First-principles data

Q: What does SevenNet-0 (machine-learned potential) give for orthorhombic Al2 C1 V6 in Immm (remark: doubtful; without LO-TO splitting)?
A: The highest optical phonon frequency at Γ is 602 1/cm.

Q: What does HSE06 hybrid DFT give for MnAu2 in I4/mmm (remark: without LO-TO splitting)?
A: The highest optical phonon frequency at Γ is 176 1/cm.